Simulation summary

[vdW-DF3-opt1] Sr₃Sc₂O₆ (I4/mmm), (001) in-plane biaxial strain of +2.4%: volume = 15 Å³/atom